DFT results

We ran DFT (PBEsol) on cubic Ca4Te3Se (Pm-3m, No. 221) and found that its cell volume is 238.8 Å³ and its number of formula units Z is 1.
We ran rVV10 on TlSe-type InGaSe2 and found that its cell volume is 429.7 Å³, its number of formula units Z is 4 and its volume per atom is 26.86 Å³.
When trigonal Hf6Ge2N (P-31m, No. 162) is calculated with r2SCAN meta-GGA, the cell volume (9 atoms) is 176.5 Å³ and the volume per atom is 19.61 Å³.
We ran HSE06+D3 on orthorhombic YMnTe3 (Cmcm, No. 63) and found that its cell volume (Z = 4) is 521.4 Å³.
We ran PET-OMat-S (machine-learned potential) on tetragonal TiNbC2 (P4/mmm, No. 123) and found that its cell volume is 43.43 Å³ and its number of formula units Z is 1.
We ran r2SCAN meta-GGA on orthorhombic Bi2(IO3)3(IO4) (P2_12_12_1, No. 19) and found that its cell volume is 1210 Å³ and its number of atoms in the cell is 76.
We ran DFT (PBEsol) on CsCl-type CuTi and found that its cell volume is 28.10 Å³ and its number of atoms in the cell is 2.
We ran r2SCAN+U on monoclinic Cs2Sr2PuO6 (C2/m, No. 12) and found that its cell volume is 469.9 Å³ and its number of formula units Z is 2.